At the r²SCAN level, MgTaIr2 in Pmmm shows a cell volume V (Z = 1) of 62.05 Å³ and a volume per atom of 15.51 Å³.
At the r²SCAN level, P5TeY6 in C2/m shows a volume of the conventional unit cell (Z = 2) of 573.6 Å³.